{"formula": "KGeBi", "sg": "R3m", "xc": "PET-OMat-S (machine-learned potential)", "unit cell volume (hexagonal axes, Z = 3) [Å³]": 320.5}